{"compound": "Fe2Te3S", "space_group": "Pm", "method": "DFT (r2SCAN)", "magnetization M [μ_B/atom]": 0.0}
{"compound": "MnBe3", "space_group": "Pm-3m", "method": "DFT-PBEsol", "magnetization M [μ_B/atom]": 0.2}
{"compound": "Ba5AlRu2O11", "space_group": "Pnma", "method": "DFT (r2SCAN)", "magnetization M [μ_B/atom]": 0.0}
{"compound": "Fe5Pt5Pd2", "space_group": "C2/m", "system": "(100) surface, 6.0 Å film", "method": "DFT-PBEsol", "magnetization M [μ_B/atom]": 1.5}
{"compound": "GdGa3O6", "space_group": "R3", "system": "+1.2% uniaxial strain parallel to [0001]", "method": "LDA+U", "magnetization M [μ_B/atom]": 0.7}
{"compound": "Hf4Sb2Te3S8", "space_group": "P3", "method": "r²SCAN+rVV10", "magnetization M [μ_B/atom]": 0.0}
{"compound": "HfZr3I4F12", "space_group": "C2/m", "method": "DFT (r2SCAN)", "magnetization M [μ_B/atom]": 0.0}
{"compound": "Y36Mo5TeO72", "space_group": "P-1", "method": "DFT (r2SCAN)", "magnetization M [μ_B/atom]": 0.0}